First-principles data

When MnO$_{11}$P$_{4}$ (P2$_{1}$/c, No. 14) is calculated with r2SCAN+U, the net spin moment is 0.31 Bohr magnetons per atom.
We ran r2SCAN and HSE06 on AgF$_{5}$Ir (C2/c, No. 15) and found that its static dielectric constant ε$_{0}$ is 5.0.
When MgPd2Bi (Fm-3m) is calculated with r²SCAN, the interband ε$_{2}$ at 3 eV is 14 and the interband ε$_{2}$ at 5 eV is 5.2.
When GeNb$_{14}$Ta (P4/mmm, No. 123) is calculated with r²SCAN, the colour parameter L* is 80, the CIELAB a* is 4, the CIE 1976 b* coordinate is 3 and the C* is 5.